DFT results

SrPuO2(SeO3)2 [P-1] / r²SCAN+U / magnitude of the Pu spin magnetic moment with spin-orbit coupling: 1.53 Bohr magnetons / net spin moment with SOC: 1.87 μB per formula unit
monoclinic K<sub>2</sub>MgHfS<sub>4</sub> [P2/m] / DFT-r2SCAN / SOC-corrected cohesive energy: 4.36 eV/atom
In4P3As [P3m1] / PET-MAD-S 1.6 (machine-learned potential) / lowest zone-centre optic mode frequency (negative when imaginary): 40.81 cm⁻¹
hexagonal CaHg<sub>2</sub> [P6/mmm], spin-orbit: if heavy / Eliashberg theory (on r²SCAN's linear response, with PBEsol's spin-orbit correction) / ξ<sub>0</sub> (clean limit, r2SCAN + any SOC correction): 2297 nm / λ × mean-squared phonon energy from r2SCAN (SOC correction included, if any): 39 meV²
cubic Co<sub>20</sub>Al<sub>3</sub>B<sub>6</sub> [Fm-3m] / DFT-r2SCAN / mean Co Bader volume: 11.0 Å^3 / mean Al Bader volume: 5.3 Å^3 / mean B Bader volume: 7.4 Å^3
monoclinic CdZnSiO<sub>4</sub> [P2/m] / DFT-PBEsol / cell parameter a: 5.181 angstrom / b-axis lattice constant: 2.831 angstrom / lattice parameter c: 9.554 angstrom / volumetric mass density: 6.398 g/cm3 / average nearest-neighbor distance: 1.896 angstrom / β (conventional cell): 91.71 degrees
BaBe2(BO3)2 [Fddd] / DFT-r2SCAN / E_above_hull: 0.0 meV per atom / cohesive energy per atom: 6.50 eV/atom / volumetric mass density: 3.78 g/cm3
(110)-oriented monoclinic SnMoF<sub>5</sub> surface [C2/c], outermost layer Sn, subsurface 2 F, from the bulk band edges / DFT-HSE06 / E<sub>vac</sub> − E<sub>VBM</sub>: 5.52 eV
alpha-quartz silica [P3<sub>2</sub>21], Li<sub>i</sub>–S<sub>O</sub> / DFT-r2SCAN (remark: S_O–Li_i(+1) is lower with its parts further apart; the host may rearrange around S_O–Li_i(0)) / metastable (0/+) CTL above the VBM: 5.87 eV
monoclinic sodium zinc phosphate [P2<sub>1</sub>/c], point defect O<sub>i</sub> / r²SCAN with HSE06 band edges / zero-phonon line for electron capture in charge state -1: 1.56 eV / d<sub>FC</sub> (electron capture, initial charge state -1): 1.72 eV / average phonon energy for electron capture in charge state -1: 70 meV / lower-bound estimate of the Huang–Rhys parameter S for electron trapping in charge state -1: 24.5 / classical NMP barrier (e⁻ capture, initial charge state -1): 0.00 eV
NiAl2O4 [Fd-3m] / PBEsol+DMFT / maximum long-time d-shell magnetic moment in the paramagnetic phase: 1.905 Bohr magnetons / largest instantaneous d-shell moment m<sub>inst</sub>: 1.930 Bohr magnetons
rhombohedral CaNi<sub>3</sub>(CO<sub>3</sub>)<sub>4</sub> [R32] / r²SCAN+U / electron occupation of the 3d subshell per nickel atom: 8.2 / centroid of the occupied Ni 3d PDOS (E<sub>VBM</sub> = 0): -2.64 eV / electron occupation of the 2p subshell per carbon atom: 1.4 / centroid of the occupied C 2p PDOS (E<sub>VBM</sub> = 0): -6.71 eV / electron occupation of the 2p subshell per oxygen atom: 4.9 / centroid of the occupied O 2p PDOS (E<sub>VBM</sub> = 0): -3.86 eV